First-principles data

formula, space group, case, theory, remark, result
cubic TaN (100)/tetragonal CaO₂ (001), -, -, r²SCAN+rVV10, -, shortest interfacial contact distance 1.74 Å; interface dipole -2.02 eV
rhombohedral Mg₃As₂ (magnesium arsenide), R3̄c, -, DFT (r2SCAN), -, effective mass of holes in the a–b plane 2.0 m₀; c-axis hole effective mass 0.18 m₀
AlSb, F-43m, "Ag substituting for Al, 1 in 27", DFT (r2SCAN), doubtful, substitutional energy 1.88 eV
K2RaPtO4, I-4m2, -, DFT (r2SCAN), -, formation energy per atom -1.59 eV/atom